First-principles data

C₂₂H₂₄N₄O₄Zn (space group P1̄, triclinic); r2SCAN+rVV10; elastic stiffness C11: 37.4 GPa; elastic stiffness C12: 12.7 GPa; elastic stiffness C13: 18.9 GPa; elastic stiffness C22: 14.4 GPa; elastic stiffness C23: 9.1 GPa; elastic stiffness C33: 21.6 GPa
RbAl(NH₂)₄ (space group P4/n, tetragonal); r2SCAN+rVV10; elastic stiffness C11: 39.1 GPa; elastic stiffness C12: 15.9 GPa; elastic stiffness C13: 9.2 GPa; elastic stiffness C33: 31.5 GPa; elastic stiffness C44: 11.5 GPa; elastic stiffness C66: 20.1 GPa
Ba₂InBi₄ (space group I4/mmm, tetragonal); r2SCAN+rVV10; elastic stiffness C11: 74.3 GPa; elastic stiffness C12: 17.4 GPa; elastic stiffness C13: 22.2 GPa; elastic stiffness C33: 68.9 GPa; elastic stiffness C44: 23.5 GPa; elastic stiffness C66: 15.0 GPa
ZrV₂P (space group Cmcm, orthorhombic); DFT-r2SCAN; elastic stiffness C44: 103 GPa; elastic stiffness C55: 119 GPa; elastic stiffness C66: 119 GPa
SrSb₂ (space group P2₁/m, monoclinic); r2SCAN+rVV10; elastic stiffness C44: 28.1 GPa; elastic stiffness C55: 13.1 GPa; elastic stiffness C66: 35.6 GPa; elastic stiffness C15: -6.0 GPa; elastic stiffness C25: 3.8 GPa; elastic stiffness C35: -5.8 GPa
SnCl₄·2H₂O (space group Pbcn, orthorhombic); r2SCAN+rVV10; elastic stiffness C44: 6.2 GPa; elastic stiffness C55: 10.1 GPa; elastic stiffness C66: 9.1 GPa
Ba5OSe4 (space group I4); r2SCAN+rVV10; elastic stiffness C16: -7.5 GPa
Pt₂VS₆ (space group P1̄, triclinic); r2SCAN+rVV10; elastic stiffness C11: 39.7 GPa; elastic stiffness C12: 27.1 GPa; elastic stiffness C13: 20.1 GPa; elastic stiffness C22: 132 GPa; elastic stiffness C23: 38.4 GPa; elastic stiffness C33: 141 GPa
Ni2MnTe3 (space group P21/m); r2SCAN+rVV10; elastic stiffness C44: 16.6 GPa; elastic stiffness C55: 16.4 GPa; elastic stiffness C66: 14.3 GPa; elastic stiffness C15: 3.1 GPa; elastic stiffness C25: 2.3 GPa; elastic stiffness C35: 13.5 GPa
HfZr₆Ti₂ (space group P6/mmm, hexagonal); DFT-r2SCAN; elastic stiffness C11: 187 GPa; elastic stiffness C12: 70.6 GPa; elastic stiffness C13: 43.3 GPa; elastic stiffness C33: 233 GPa; elastic stiffness C44: 41.1 GPa
CaAl₂Si₂O₈ (space group P2₁, monoclinic); DFT-r2SCAN; elastic stiffness C44: 52.6 GPa; elastic stiffness C55: 40.1 GPa; elastic stiffness C66: 52.6 GPa; elastic stiffness C15: -0.9 GPa; elastic stiffness C25: 0.8 GPa; elastic stiffness C35: 4.6 GPa
La₅B₂N₆ (space group C2/m, monoclinic); DFT-r2SCAN; elastic stiffness C11: 264 GPa; elastic stiffness C12: 85.4 GPa; elastic stiffness C13: 91.7 GPa; elastic stiffness C22: 205 GPa; elastic stiffness C23: 76.1 GPa; elastic stiffness C33: 250 GPa
Y₆As₂P₃Se (space group C2/m, monoclinic); DFT-r2SCAN; elastic stiffness C44: 85.5 GPa; elastic stiffness C55: 54.4 GPa; elastic stiffness C66: 50.5 GPa; elastic stiffness C15: 15.9 GPa; elastic stiffness C25: -8.8 GPa; elastic stiffness C35: -7.0 GPa
Ti₃Fe₂Co (space group P3̄m1, trigonal); DFT-r2SCAN; elastic stiffness C11: 258 GPa; elastic stiffness C12: 82.0 GPa; elastic stiffness C13: 88.0 GPa; elastic stiffness C33: 253 GPa; elastic stiffness C44: 94.6 GPa; elastic stiffness C14: 8.8 GPa
Ni₂V₃W(PO₄)₆ (space group P1, triclinic); r2SCAN+U; elastic stiffness C44: 57.5 GPa; elastic stiffness C55: 51.5 GPa; elastic stiffness C66: 55.1 GPa; elastic stiffness C14: 0.6 GPa; elastic stiffness C15: -4.0 GPa; elastic stiffness C16: -5.5 GPa
AgZn₅ (space group P6̄2m, hexagonal); DFT-r2SCAN; elastic stiffness C11: 171 GPa; elastic stiffness C12: 56.4 GPa; elastic stiffness C13: 68.3 GPa; elastic stiffness C33: 183 GPa; elastic stiffness C44: 60.2 GPa
Ni₃Cu (space group Pm3̄m, cubic); DFT-r2SCAN; elastic stiffness C11: 271 GPa; elastic stiffness C12: 174 GPa; elastic stiffness C44: 131 GPa
Hf3Fe2Si3 (space group Cmcm); DFT-r2SCAN; elastic stiffness C11: 270 GPa; elastic stiffness C12: 144 GPa; elastic stiffness C13: 84.9 GPa; elastic stiffness C22: 250 GPa; elastic stiffness C23: 67.0 GPa; elastic stiffness C33: 319 GPa
Cu3TeS3Cl (space group R3m); DFT-r2SCAN; elastic stiffness C11: 96.7 GPa; elastic stiffness C12: 42.1 GPa; elastic stiffness C13: 39.2 GPa; elastic stiffness C33: 111 GPa; elastic stiffness C44: 8.7 GPa; elastic stiffness C14: -4.8 GPa
NdAgSn (space group P6₃mc, hexagonal); DFT-r2SCAN; elastic stiffness C11: 138 GPa; elastic stiffness C12: 61.7 GPa; elastic stiffness C13: 42.9 GPa; elastic stiffness C33: 102 GPa; elastic stiffness C44: 51.2 GPa
Zr2Ir6B (space group Fm-3m); DFT-r2SCAN; elastic stiffness C11: 484 GPa; elastic stiffness C12: 196 GPa; elastic stiffness C44: 161 GPa
Pd₇Ga₂Sn (space group I4/mmm, tetragonal); DFT-r2SCAN; elastic stiffness C11: 202 GPa; elastic stiffness C12: 134 GPa; elastic stiffness C13: 126 GPa; elastic stiffness C33: 209 GPa; elastic stiffness C44: 46.3 GPa; elastic stiffness C66: 66.0 GPa
Ag₂MgGeS₄ (space group Pmn2₁, orthorhombic); DFT-r2SCAN; elastic stiffness C11: 77.8 GPa; elastic stiffness C12: 46.2 GPa; elastic stiffness C13: 37.8 GPa; elastic stiffness C22: 83.2 GPa; elastic stiffness C23: 48.7 GPa; elastic stiffness C33: 99.5 GPa
Sr₁₀Si₁₀O (space group Immm, orthorhombic); DFT-r2SCAN; elastic stiffness C11: 99.5 GPa; elastic stiffness C12: 23.3 GPa; elastic stiffness C13: 25.5 GPa; elastic stiffness C22: 108 GPa; elastic stiffness C23: 23.6 GPa; elastic stiffness C33: 88.2 GPa